Calculated properties

[r2SCAN+D4] (PHI3)(PO2I2) (P1): mass density = 3.40 g cm⁻³
[PBE] calcium scandate (CaSc₂O₄) (Cmcm): mass density = 3.81 g cm⁻³, energy above the lowest-energy combination of other phases = 12 meV/atom, cohesive energy = 6.60 eV/atom; vs experimental value: CaSc2O4 (Pnma): density 3.89 g/cm³
[r2SCAN] barium zincate (BaZnO₂) (P3₁21): mass density = 5.80 g cm⁻³, energy above the lowest-energy combination of other phases = -11 meV/atom, cohesive energy = 4.56 eV/atom
[r2SCAN] Ba2CeO4 (Imma): mass density = 5.43 g cm⁻³, energy above the lowest-energy combination of other phases = 89 meV/atom, cohesive energy = 5.93 eV/atom
[optB86b-vdW] germanium telluride (GeTe) (Pmn2₁): mass density = 6.10 g cm⁻³; vs experimental value: GeTe (R3m): density 6.14 g/cm³
[r2SCAN+rVV10] SrCdHf₂O₆ (R3): mass density = 7.88 g cm⁻³, energy above the lowest-energy combination of other phases = 65 meV/atom, cohesive energy = 6.60 eV/atom
[PBE] RbMnS₂ (C2/m): mass density = 3.80 g cm⁻³, energy above the lowest-energy combination of other phases = 167 meV/atom, cohesive energy = 3.46 eV/atom, density of states at the Fermi level = 0.18 per eV per atom
[r2SCAN+U] NaNiF₄ (Cmc2₁): mass density = 3.67 g cm⁻³, energy above the lowest-energy combination of other phases = 51 meV/atom
[r2SCAN] Co₄Fe₅Ge₃O₁₆ (C2): mass density = 5.69 g cm⁻³, energy above the lowest-energy combination of other phases = 19 meV/atom, cohesive energy = 5.08 eV/atom
[r2SCAN+rVV10] Na₂PbS₂ (P-3m1): mass density = 4.38 g cm⁻³, energy above the lowest-energy combination of other phases = 28 meV/atom, cohesive energy = 3.31 eV/atom
[r2SCAN+rVV10] RaSiO₂S (P2₁2₁2₁): mass density = 4.96 g cm⁻³, energy above the lowest-energy combination of other phases = 27 meV/atom, cohesive energy = 5.78 eV/atom
[vdW-DF-cx] Bi4Po3 (R-3m): mass density = 9.83 g cm⁻³, energy above the lowest-energy combination of other phases = -24 meV/atom, density of states at the Fermi level = 0.06 per eV per atom
[r2SCAN+U] CrCl₂F (Immm): mass density = 2.96 g cm⁻³, energy above the lowest-energy combination of other phases = 18 meV/atom
[r2SCAN+rVV10] Li3TlCl2 (P-3m1): mass density = 4.35 g cm⁻³, energy above the lowest-energy combination of other phases = 102 meV/atom, cohesive energy = 3.04 eV/atom, density of states at the Fermi level = 0.17 per eV per atom
[r2SCAN] FeCrO₄(OH) (P-1): mass density = 3.40 g cm⁻³, cohesive energy = 4.69 eV/atom
[r2SCAN+rVV10] ordered Sr₀.₅Ca₀.₅S (P4/mmm): mass density = 3.17 g cm⁻³, energy above the lowest-energy combination of other phases = 33 meV/atom, cohesive energy = 5.03 eV/atom